Simulation summary

crystal  symmetry  case  functional  result
orthorhombic tin monophosphide  Cmcm  -  G0W0@r2SCAN  hot-electron lifetime at 2 eV (G0W0) 12.2 fs; inelastic mean free path of electrons at 2 eV from one-shot GW 9.4 nm; inelastic mean free path of electrons at 5 eV from one-shot GW 2.3 nm; hot-hole lifetime at 2 eV (G0W0) 7.3 fs; hole λ<sub>inel</sub> (2 eV, G₀W₀) 5.9 nm
ScNiH3  Cmcm  start: r²SCAN  G0W0@r2SCAN  hot-electron lifetime at 2 eV (G0W0) 5.1 fs; inelastic mean free path of electrons at 2 eV from one-shot GW 1.3 nm; hot-hole lifetime at 2 eV (G0W0) 4.3 fs; hole λ<sub>inel</sub> (2 eV, G₀W₀) 0.5 nm; inelastic mean free path of electrons at 5 eV from one-shot GW 0.3 nm
tetragonal Mo<sub>2</sub>CrB<sub>2</sub>  P4/mbm  -  G0W0@r2SCAN  hot-electron lifetime at 2 eV (G0W0) 5.5 fs; inelastic mean free path of electrons at 2 eV from one-shot GW 1.3 nm; inelastic mean free path of electrons at 5 eV from one-shot GW 1.0 nm; hot-hole lifetime at 2 eV (G0W0) 7.3 fs; hole λ<sub>inel</sub> (2 eV, G₀W₀) 1.8 nm